Within r2SCAN, Ba₃Cu₄Si₂ (C2/m) is found to have a nearest-neighbour bond length d(Cu–Si) of 2.35 Å and a nearest-neighbour bond length d(Ba–Cu) of 3.20 Å.
Within r²SCAN+rVV10 shifted to the HSE06 gap, C₄H₁₈Cl₃GdN₆O₈ (C2/c) is found to have a long-wavelength refractive index of 1.61, an electronic dielectric constant of 2.59, a 589 nm refractive index of 1.63, a Δn (long-wavelength limit) of 0.102, an optical birefringence at 589 nm of 0.109 and a νd of 52.